{"formula": "LiCa3OsO6", "sg": "R-3c", "xc": "DFT-r2SCAN", "vibrational Helmholtz free energy at 50 K [meV per atom]": 60, "vibrational Helmholtz free energy at 100 K [meV per atom]": 58, "vibrational Helmholtz free energy at 200 K [meV per atom]": 49, "vibrational Helmholtz free energy at 298 K [meV per atom]": 32, "vibrational Helmholtz free energy at 600 K [meV per atom]": -59, "vibrational Helmholtz free energy at 1000 K [meV per atom]": -236}
{"formula": "FeSi2", "sg": "Cmce", "xc": "DFT-r2SCAN", "vibrational Helmholtz free energy at 50 K [meV per atom]": 63, "vibrational Helmholtz free energy at 100 K [meV per atom]": 62, "vibrational Helmholtz free energy at 200 K [meV per atom]": 56, "vibrational Helmholtz free energy at 298 K [meV per atom]": 43, "vibrational Helmholtz free energy at 600 K [meV per atom]": -36, "vibrational Helmholtz free energy at 1000 K [meV per atom]": -196}
{"formula": "Y3MoO6", "sg": "R-3, rhombohedral", "xc": "r2SCAN+U", "vibrational Helmholtz free energy at 50 K [meV per atom]": 61, "vibrational Helmholtz free energy at 100 K [meV per atom]": 60, "vibrational Helmholtz free energy at 200 K [meV per atom]": 51, "vibrational Helmholtz free energy at 298 K [meV per atom]": 35, "vibrational Helmholtz free energy at 600 K [meV per atom]": -52, "vibrational Helmholtz free energy at 1000 K [meV per atom]": -224}
{"formula": "BaMoSbO6", "sg": "P312", "xc": "r2SCAN+U", "vibrational Helmholtz free energy at 50 K [meV per atom]": 65, "vibrational Helmholtz free energy at 100 K [meV per atom]": 63, "vibrational Helmholtz free energy at 200 K [meV per atom]": 52, "vibrational Helmholtz free energy at 298 K [meV per atom]": 33, "vibrational Helmholtz free energy at 600 K [meV per atom]": -60, "vibrational Helmholtz free energy at 1000 K [meV per atom]": -239}
{"formula": "NiTi3S6", "sg": "R-3, rhombohedral", "xc": "DFT-r2SCAN", "vibrational Helmholtz free energy at 50 K [meV per atom]": 43, "vibrational Helmholtz free energy at 100 K [meV per atom]": 41, "vibrational Helmholtz free energy at 200 K [meV per atom]": 29, "vibrational Helmholtz free energy at 298 K [meV per atom]": 7, "vibrational Helmholtz free energy at 600 K [meV per atom]": -101, "vibrational Helmholtz free energy at 1000 K [meV per atom]": -302}
{"formula": "BaGa2As2O7", "sg": "R32", "xc": "DFT-r2SCAN", "vibrational Helmholtz free energy at 50 K [meV per atom]": 63, "vibrational Helmholtz free energy at 100 K [meV per atom]": 60, "vibrational Helmholtz free energy at 200 K [meV per atom]": 45, "vibrational Helmholtz free energy at 298 K [meV per atom]": 23, "vibrational Helmholtz free energy at 600 K [meV per atom]": -80, "vibrational Helmholtz free energy at 1000 K [meV per atom]": -273}
{"formula": "Cu7Ag", "sg": "I4/mmm, tetragonal", "xc": "DFT-r2SCAN", "vibrational Helmholtz free energy at 50 K [meV per atom]": 29, "vibrational Helmholtz free energy at 100 K [meV per atom]": 26, "vibrational Helmholtz free energy at 200 K [meV per atom]": 7, "vibrational Helmholtz free energy at 298 K [meV per atom]": -23, "vibrational Helmholtz free energy at 600 K [meV per atom]": -157, "vibrational Helmholtz free energy at 1000 K [meV per atom]": -396}
{"formula": "LuCrO4", "sg": "I4122, tetragonal", "xc": "r2SCAN+U", "vibrational Helmholtz free energy at 50 K [meV per atom]": 69, "vibrational Helmholtz free energy at 100 K [meV per atom]": 67, "vibrational Helmholtz free energy at 200 K [meV per atom]": 57, "vibrational Helmholtz free energy at 298 K [meV per atom]": 39, "vibrational Helmholtz free energy at 600 K [meV per atom]": -50, "vibrational Helmholtz free energy at 1000 K [meV per atom]": -224}